DFT results

Crystal, Symmetry, System, measured, Functional, Result
Ni3N, R-3c, -, "Ni3N (P6322): formation enthalpy 0.81 kJ/mol, or 0.0021 eV/atom (298 K)", r2SCAN, E_form 0.04 eV per atom
WSSe, Pm, "sheet, 4 layers", -, SevenNet-l3i5+D3(BJ) (machine-learned potential), cleavage energy Ecl 0.54 J m⁻²
PrRh3Si2, Imma, -, -, r²SCAN+rVV10, crystal density 8.68 g cm⁻³; E_hull (compound itself excluded from the hull) -49 meV atom⁻¹; DOS at EF 0.16 per eV per atom
orthorhombic Th₂B₃C₂, Cmmm, -, -, PBEsol, average volume per atom 13.1 A^3/atom
CsBF4, Pnma, -, -, r2SCAN, cesium p-band centre (occupied states only) -3.41 eV; gap in the density of states above the Cs p band 1.15 eV
Si2P2O, Cmc21, -, -, PBE+D3, calculated lowest direct band-gap energy E_dir 1.599 eV
wurtzite CdTe, P63mc, -, "density 5.9 g/cm³ (wurtzite, 300 K); CdTe (zincblende, F-43m): cohesive energy 2.08 eV per atom", r2SCAN, crystal density 5.65 g cm⁻³; E_hull (compound itself excluded from the hull) -331 meV atom⁻¹; cohesion energy 2.24 eV per atom
Li3Sb, Fm-3m, "-2.25% uniaxial strain along [111], other dimensions held", -, MACE-MPA-0 (machine-learned potential), strain energy Es 2.851 meV atom⁻¹; σ_uniaxial (tensile > 0) -2.363 GPa
trigonal Ti₃Ru₂Os, P-3m1, -, -, PBEsol, longitudinal wave velocity of the polycrystalline aggregate 6.269 km s⁻¹; isotropic aggregate VS 3.434 km s⁻¹; elastic-constant Debye temperature TD 470.9 K
monoclinic KZnScSe₃, P2₁/m, -, -, r²SCAN+rVV10, average volume per atom 25.8 A^3/atom
V6NiGa, Pm-3, -, -, r²SCAN+rVV10, crystal density 7.01 g cm⁻³; cohesion energy 4.89 eV per atom; DOS at EF 1.06 per eV per atom
ZrPdSi, F-43m, -, -, AM05, E_form -0.82 eV per atom
Zr2CS MAX phase, P63/mmc, "neutral C-on-S antisite, 32-atom cell, from the pure elements", -, MACE-MPA-0 (machine-learned potential), ΔEf 3.40 eV
LaOsGe, P4/nmm, -, -, PBE, average volume per atom 22.5 A^3/atom
monoclinic Mn₃(BO₃)₂, C2/m, "double counting: following, kelvin: 600", -, "PBEsol+DMFT at 600 K, paramagnetic", paramagnetic bandgap Eg calculated with DMFT 4.3 eV; largest long-lived local moment along one axis in paramagnetic DMFT 4.9 μB; maximum instantaneous local moment along a single axis (DMFT) 4.88 μB
B2 PdCu, Pm-3m, -, a = 2.995 Å (CsCl type (B2)), PBEsol, crystal density 10.86 g cm⁻³; mean distance to the closest neighbouring atom 2.565 Å; lattice parameter a 2.962 Å; Cu-site bond length averaged over the 8 nearest neighbours 2.565 Å